Simulation summary

compound  symmetry  theory  result
tetragonal CoRh  No. 123  CHGNet 0.3.0 (machine-learned potential)  volume of the conventional unit cell (Z = 3) 75.70 Å³
orthorhombic TiCuZnSn  No. 47  PET-OMAD-S (machine-learned potential)  unit cell volume 62.13 Å³; number of formula units Z 1; volume per atom 15.53 Å³
hexagonal NaAgLiSb  No. 186  AM05  conventional cell volume (Z = 2) 172.6 Å³
trigonal TiWN  No. 156  PBEsol  unit-cell volume (3 atoms) 35.76 Å³
rhombohedral Hf4Mo  No. 166  optB86b-vdW  unit-cell volume (hexagonal axes) 303.6 Å³; number of formula units Z 3
β-LaSc3B4O12  -  PET-OMat-S (machine-learned potential)  unit cell volume (hexagonal axes, 60 atoms) 684.0 Å³
tetragonal KPd2As2  No. 139  r2SCAN  conventional cell volume (Z = 2) 224.6 Å³
Rb2WO2F4  C2/m  PET-OMat-S (machine-learned potential)  unit-cell volume (Z = 2) 326.9 Å³
monoclinic NiTi4O4(PO4)4  No. 14  r²SCAN+U  cell volume V (Z = 2) 696.0 Å³
cubic perovskite RbNbO3  -  HSE06  volume of the conventional unit cell (Z = 1) 65.10 Å³
monoclinic KTe2I8  No. 12  r²SCAN+rVV10  unit cell volume (Z = 2) 929.1 Å³
monoclinic SrBiCoSbO6  No. 7  r²SCAN+U  volume of the conventional unit cell (Z = 2) 257.6 Å³; volume per atom 12.88 Å³
monoclinic SrCdAlF7  No. 13  r2SCAN  unit cell volume 500.0 Å³; number of formula units Z 4
rhombohedral CaTlSCl  No. 160  optB88-vdW  cell volume (hexagonal axes, 12 atoms) 339.7 Å³
WN  P63/mmc  PBEsol  unit cell volume (8 atoms) 80.15 Å³; volume per atom 10.02 Å³
tetragonal MgHg4Se2Te3  No. 119  SG4  volume of the unit cell (20 atoms) 640.5 Å³